formula & space group & functional & bulk modulus [GPa] \\
\hline
RuAl₁₅Bi₈As₈ & C2 & r2SCAN+rVV10 & 61 \\